Simulation summary

When Ag2AlSr (Pnma) is calculated with r2SCAN meta-GGA, the imaginary part of the interband dielectric function at 3 eV is 6.6 and the imaginary part of the interband dielectric function at 5 eV is 4.1.